With r²SCAN, we obtain for Hf₄C₂BiAs (P6̄m2) an unscreened plasma energy of the conduction electrons of 4.23 eV, a lowest principal unscreened plasma frequency of 1.91 eV, a ħω of the lowest plasmon of 7.75 eV, a localized surface plasmon resonance quality factor −ε1/ε2 at 633 nm of 0.18, a solar absorptance of an opaque sample of 42 % and a luminous transmittance T_lum for a 10 nm thin film of 31 %.
With r2SCAN+rVV10, we obtain for Ni₅BiS₄ (P4/mmm) a net magnetic moment μ of 0.00 Bohr magnetons per atom.
With r2SCAN+rVV10 shifted to the HSE06 gap, we obtain for Pb₃BaCl₈ (I4/mmm) a static refractive index n(0) of 1.99, a high-frequency dielectric constant of 3.95, a refractive index at 589 nm of 2.04, a zero-frequency electronic birefringence Δn(0) of 0.001, a birefringence at 589 nm of 0.001 and a reciprocal dispersive power of 25.
Calculations on Al₈Zn₃CdS₁₆ (R3m) with r²SCAN yield an E_hull of 10 meV/atom, a cohesive energy of 4.09 eV/atom and a density of 3.35 g cm⁻³.
Calculations on AgPdS₂O₈ (C2/m) (temp. 300 K) with r²SCAN yield a median mean free path of heat-carrying phonons of 4.0 nm, a median heat-carrier speed of 2.1 km/s and a median heat-carrier lifetime of 2.0 ps.
Calculations on AlCsP₂Se₂S₅ (C2) with HSE06 yield a computed electronic band gap of 3.22 eV.
Calculations on Mg₂Ge₃O₈ (P6₃mc) with r2SCAN+U yield a V/N of 10.3 Å³ per atom.
Calculations on AuGa deposited on Ga₂AsP(110) with r2SCAN with HSE06 band edges (remark: this method failed its lab check) yield an n-SBH of 1.25 eV and a p-SBH of 0.56 eV.
With r2SCAN+rVV10, we obtain for PtPdSe₄ (C2/m) an unscreened plasma energy of the conduction electrons of 3.04 eV, a lowest principal unscreened plasma frequency of 2.78 eV, a ħω of the lowest plasmon of 21.29 eV, a solar absorptance of an opaque sample of 42 %, a luminous transmittance T_lum for a 10 nm thin film of 18 % and a width of the hyperbolic region of 0.00 eV.
Calculations on Zn₂Hg₃SeTe₄ (R3m) with PBEsol yield a ΔHf of -0.24 eV/atom.
With HSE06, we obtain for CuPbLi₂F₈ (Cmmm) a highest Cu on-site moment magnitude within atom-centered spheres of 0.81 μB.
With r2SCAN+D3(BJ), we obtain for wurtzite-derived ZnSiN₂ a lowest ω_opt(Γ) (< 0 if imaginary) of 146.1 cm^-1, an average ε∞ of 4.777 and a long-wavelength refractive index n∞ averaged over polarisation directions of 2.186. Experiment gives ZnSiN2 (Pna21) a refractive index of 2.205 (film, at 676.4 nm, along c, TE max guided mode, assumed to be n_z).